Crystal  Space group  Method  Result
As2 Sc3 Te1  I4/mmm  r2SCAN  total magnetic moment per formula unit 0.00 μB
Mo4 Ta5  I4/mmm  r2SCAN  total spin moment 0.00 μB per formula unit
LaAl2  P4/nmm  r2SCAN  total spin moment 0.76 μB/formula unit
Cs3 Ge9 Na1  P4  r2SCAN  net magnetic moment 0.00 μB/formula unit